First-principles data

## Zr8N9 (P-3m1)
r2SCAN meta-GGA results
D_calc: 6.84 g cm⁻³
energy relative to the most stable decomposition products: 67 meV per atom
atomisation energy per atom: 7.04 eV per atom
density of states at the Fermi level: 0.24 per eV per atom